Computed values

Ba2Mg3In4Al (space group #115) by r²SCAN => magnitude of the Al quadrupole coupling constant 2.12 MHz, maximum aluminum nuclear quadrupole resonance (NQR) frequency 0.637 MHz
Ti2AlN (space group #160) by r²SCAN => magnitude of the N quadrupole coupling constant 0.172 MHz, maximum nitrogen nuclear quadrupole resonance (NQR) frequency 0.129 MHz
Fe4CoNi (space group C2/m) by r²SCAN => magnitude of the Ni quadrupole coupling constant 7.16 MHz, maximum nickel nuclear quadrupole resonance (NQR) frequency 3.62 MHz
Sc4NiGa (space group #15) by r²SCAN => magnitude of the Ga quadrupole coupling constant 30.9 MHz, maximum gallium nuclear quadrupole resonance (NQR) frequency 16.0 MHz